compound & space group & theory & remark & result \\
\hline
CoNiSi₄ & P4/nmm & DFT (PBEsol) & - & volume of the unit cell 153.0 Å³; number of atoms in the cell 12 \\
SmOCl & P4/nmm & r2SCAN meta-GGA & - & volume of the unit cell (6 atoms) 107.4 Å³ \\
Sc3GaO & P63/mmc & HSE06 hybrid DFT & - & volume of the unit cell 166.6 Å³; number of formula units Z 2 \\
Eu₂W₃O₁₂ & C2/c & B3LYP & - & volume of the unit cell (68 atoms) 992.8 Å³; volume per atom 14.60 Å³ \\
Na4BaP2 & R-3m & HSE06 hybrid DFT & - & volume of the unit cell (hexagonal axes) 530.5 Å³; number of atoms in the cell 21 \\
C15 PuPt₂ & - & MACE-MPA-0 (machine-learned potential) & - & volume of the unit cell 463.4 Å³; number of formula units Z 8; volume per atom 19.31 Å³ \\
Rb₂Au₂SeS & Amm2 & PET-OMat-S (machine-learned potential) & - & volume of the unit cell (12 atoms) 411.5 Å³ \\
AgBO2 & Cc & HSE06 hybrid DFT & - & volume of the unit cell (Z = 4) 251.8 Å³; volume per atom 15.74 Å³ \\
CsLi2SbS4 & I-42m & r²SCAN+rVV10 & - & volume of the unit cell (16 atoms) 420.6 Å³ \\
Pt₃Cd₂ & C2/m & HSE06 hybrid DFT & - & volume of the unit cell (10 atoms) 166.6 Å³; volume per atom 16.66 Å³ \\
SrMg2O3 & Immm & SevenNet-0 (machine-learned potential) & - & volume of the unit cell 151.3 Å³; number of atoms in the cell 12 \\
Y₃ZnAl₃Si₂ & P6̄2m & PET-OMat-S (machine-learned potential) & - & volume of the unit cell (9 atoms) 177.0 Å³ \\
goslarite (ZnSO₄·7H₂O) & - & r²SCAN+D4 & - & volume of the unit cell (108 atoms) 933.1 Å³; volume per atom 8.640 Å³ \\
SiO₂ & P3̄m1 & r²SCAN+D3(BJ) & - & volume of the unit cell (Z = 1) 28.03 Å³ \\
CrMoPd₈ & P4/m & BEEF-vdW & not the ground state & volume of the unit cell (10 atoms) 155.2 Å³ \\
Sn2Te3 & R-3m & optB86b-vdW & - & volume of the unit cell (hexagonal axes, Z = 3) 473.0 Å³ \\
MgZnGa & P6₃/mmc & PET-OMat-S (machine-learned potential) & - & volume of the unit cell (6 atoms) 108.4 Å³; volume per atom 18.07 Å³ \\
Sr₂FeZnO₆ & Fm3̄m & DFT (PBEsol) & - & volume of the unit cell 459.5 Å³; number of atoms in the cell 40; volume per atom 11.49 Å³ \\
α-V2O5 & Pmmn & DFT (PBEsol) & - & volume of the unit cell 174.9 Å³; number of formula units Z 2; volume per atom 12.49 Å³ \\
Mn₂Cd₂SSe₃ & R3m & DFT (PBEsol) & not the ground state & volume of the unit cell (hexagonal axes, 24 atoms) 475.9 Å³; volume per atom 19.83 Å³ \\
LiGaH4 & I-42m & r²SCAN+rVV10 & - & volume of the unit cell (Z = 2) 122.2 Å³ \\
In₂Al₂P₃Sb & Amm2 & DFT-LDA & - & volume of the unit cell 388.4 Å³; number of formula units Z 2 \\
rhombohedral Sb & - & PBE+D3(BJ) & - & volume of the unit cell (hexagonal axes, 6 atoms) 179.0 Å³ \\
MgW2CoP4 & Pnnm & r²SCAN+rVV10 & - & volume of the unit cell (16 atoms) 239.4 Å³ \\
Hf3TiNb2CoSb2 & Amm2 & MACE-MPA-0 (machine-learned potential) & - & volume of the unit cell (Z = 2) 346.3 Å³; volume per atom 19.24 Å³ \\
Mg₄LaAg & P4/mmm & r2SCAN meta-GGA & - & volume of the unit cell (Z = 1) 141.4 Å³; volume per atom 23.56 Å³ \\
HfTa₄C₃N & Cm & PET-OMAD-S (machine-learned potential) & - & volume of the unit cell (18 atoms) 217.1 Å³; volume per atom 12.06 Å³ \\
PtPd₂Li & P4/mmm & r²SCAN+rVV10 & - & volume of the unit cell (4 atoms) 56.17 Å³; volume per atom 14.04 Å³ \\
Pb₂ZrRuO₆ & P4mm & DFT (PBE) & - & volume of the unit cell (Z = 1) 137.5 Å³ \\
cubic BaSi₂ & - & PET-OMat-S (machine-learned potential) & - & volume of the unit cell (Z = 4) 310.5 Å³ \\
cubic perovskite CsCaH₃ & - & DFT (PBE) & - & volume of the unit cell (5 atoms) 98.85 Å³ \\
Sc2NiIr5B2 & P4/mbm & r2SCAN meta-GGA & - & volume of the unit cell 261.4 Å³; number of formula units Z 2 \\